Q: What does r2SCAN+rVV10 give for high-temperature GeS2?
A: The hole density of states mass is 5.3 m_e, the effective density of valence states at 300 K is 3e+20 per cm³ and the distance to the next valence band is 0.00 eV.

Task: estimate the r2SCAN+rVV10 result for InSiS3 in #12.
Answer: hole density of states mass 4.8 m_e, effective density of valence states at 300 K 2.6e+20 per cm³ and distance to the next valence band 0.13 eV